## MgCd3Te4 [Amm2]
PBEsol results
volume of the unit cell: 545.7 Å³
number of atoms in the cell: 16

## SrMg2Ag2In intermetallic [P-3m1, no. 164]
r2SCAN results
volume of the unit cell (6 atoms): 145.0 Å³

## PdNiSi2 [P4mm]
PBEsol results
volume of the unit cell: 50.79 Å³
number of formula units Z: 1

## Ag2GaAlSe4 [I-42m]
HSE06 results
volume of the unit cell: 398.7 Å³
number of formula units Z: 2
volume per atom: 24.92 Å³

## ordered InP0.5As0.5 [P3m1, no. 156]
LDA results
volume of the unit cell (8 atoms): 209.9 Å³

## GdFeO3-type barium zirconium trisulfide
r2SCAN results
volume of the unit cell (20 atoms): 503.0 Å³
volume per atom: 25.15 Å³

## Zr2MnZn intermetallic [P4/mmm, no. 123]
MS1 results
volume of the unit cell: 69.37 Å³
number of atoms in the cell: 4

## SrLaNbVO6 [Pc, no. 7]
HSE06 results
volume of the unit cell (20 atoms): 255.0 Å³

## B2 MgAu
vdW-DF-cx results
volume of the unit cell (2 atoms): 35.25 Å³

## AlS (aluminium monosulfide) [P2/m, no. 10]
r2SCAN results
volume of the unit cell: 567.6 Å³
number of formula units Z: 12
volume per atom: 23.65 Å³

## Si2CGe [Pmm2, no. 25]
optB88-vdW results
volume of the unit cell: 63.91 Å³
number of formula units Z: 1

## KIr4GaAl2Ge [P4/nmm, no. 129]
r2SCAN results
volume of the unit cell: 312.3 Å³
number of atoms in the cell: 18
volume per atom: 17.35 Å³

## CsOsO3N (cesium nitridotrioxoosmate(VIII)) [C2/m, no. 12]
PBE results
volume of the unit cell: 549.4 Å³
number of atoms in the cell: 24
volume per atom: 22.89 Å³

## gamma-tungstic oxide
PBE results
volume of the unit cell: 459.0 Å³
number of atoms in the cell: 32
volume per atom: 14.34 Å³

## Ba3BiO6 (barium bismuth oxide) [R-3, no. 148]
r2SCAN results
volume of the unit cell (hexagonal axes): 554.7 Å³
number of atoms in the cell: 30
volume per atom: 18.49 Å³

## LaCo2AlO5 (lanthanum cobalt aluminum oxide) [P-1, no. 2]
r2SCAN+U results
volume of the unit cell: 570.8 Å³
number of atoms in the cell: 54

## CuSn3 intermetallic [P4/mmm, no. 123]
PBE results
volume of the unit cell: 93.73 Å³
number of atoms in the cell: 4

## PdInAl intermetallic [F-43m, no. 216]
PBEsol results
volume of the unit cell (12 atoms): 231.4 Å³

## La2S2Te [P-3m1]
PBEsol results
volume of the unit cell: 145.6 Å³
number of atoms in the cell: 5

## Lu2ZnTiO6 (lutetium zinc titanium oxide) [R-3, no. 148]
SevenNet-0 (machine-learned potential) results
volume of the unit cell (hexagonal axes): 359.6 Å³
number of formula units Z: 3

## LaZrRh [P4/nmm]
r2SCAN results
volume of the unit cell: 148.3 Å³
number of atoms in the cell: 6
volume per atom: 24.72 Å³

## Ti3Bi intermetallic [P63/mmc, no. 194]
PBEsol results
volume of the unit cell: 143.9 Å³
number of atoms in the cell: 8

## Ga2Al4PNAs4 [Cm, no. 8]
LDA results
volume of the unit cell: 466.6 Å³
number of formula units Z: 2

## CaPd2Ge2 (calcium palladium germanide) [I4/mmm, no. 139]
r2SCAN+SOC results
volume of the unit cell (10 atoms): 187.4 Å³